At the r²SCAN+rVV10 level, the Os(0001)/ML WSe2 contact shows an unrelaxed work of adhesion of 1.122 J m-2, a vertical distance between the monolayer and the surface of 2.528 Å, a work function Φ of the contact of 5.464 eV and a ΔE_vac on adding the sheet of -1.135 eV.